With r2SCAN meta-GGA, we obtain for InNbF₆ (Fm3̄m) a cell volume V of 808.2 Å³ and a number of atoms in the cell of 32.
Calculations on InAl₂PAs₂ (Imm2) with GGA-PBE yield a cell volume V (Z = 2) of 292.4 Å³ and a volume per atom of 24.37 Å³.
With PET-MAD-S 1.6 (machine-learned potential), we obtain for SnCu₂SbBi₂ (Cm) a cell volume V of 294.1 Å³ and a number of formula units Z of 2.
Calculations on CaB4O7 (P21/c) with vdW-DF2 yield a cell volume V (Z = 8) of 994.6 Å³.
With r2SCAN+rVV10, we obtain for Ti3Te5Se (P31m) a cell volume V of 239.3 Å³ and a number of formula units Z of 1.
With PET-OMAD-S (machine-learned potential), we obtain for CsLiZnF₄ (P4/mmm) a cell volume V (7 atoms) of 113.3 Å³ and a volume per atom of 16.19 Å³.
With r2SCAN meta-GGA, we obtain for TiRhPt₆ (P4/mmm) a cell volume V (Z = 1) of 120.1 Å³ and a volume per atom of 15.01 Å³.
Calculations on Cs2MnF6 (Fm-3m) with r2SCAN+U yield a cell volume V of 715.7 Å³ and a number of formula units Z of 4.
With r2SCAN meta-GGA, we obtain for SnBrF (P2₁2₁2₁) a cell volume V (12 atoms) of 310.0 Å³ and a volume per atom of 25.83 Å³.
Calculations on CaAuSi (P6̄m2) with HSEsol (remark: doubtful: it relaxed to a cell whose proportions differ from the given one's by over 8%) yield a cell volume V of 59.62 Å³ and a number of atoms in the cell of 3.
With r2SCAN meta-GGA, we obtain for Rh₃IrAl₄ (I4/mmm) a cell volume V (Z = 2) of 212.0 Å³.
With GGA-PBEsol, we obtain for ordered In₀.₅Ga₀.₅ (Pm3̄m) a cell volume V of 43.94 Å³ and a number of atoms in the cell of 2.
With PBE0, we obtain for Ti₂SnC MAX phase a cell volume V of 117.2 Å³ and a number of formula units Z of 2.
With r2SCAN meta-GGA, we obtain for Cu₂ZnGeTeS₃ (Cm) a cell volume V of 327.2 Å³, a number of atoms in the cell of 16 and a volume per atom of 20.45 Å³.
Calculations on AlNO4 (I-4) with DFT-LDA yield a cell volume V of 121.7 Å³, a number of formula units Z of 2 and a volume per atom of 10.14 Å³.
With GGA-PBEsol, we obtain for Cd₃Hg₂Te₅ (R3m) a cell volume V (hexagonal axes) of 1029 Å³ and a number of formula units Z of 3.